Calculations on β-PdCu with DFT (PBE) yield a Fermi velocity averaged over the Fermi surface of 3.588 10⁵ m/s, an isotropically averaged Drude plasma energy of 5.693 eV and a ⟨ρλ⟩ (orientational average) of 9.751 10⁻¹⁶ Ω m².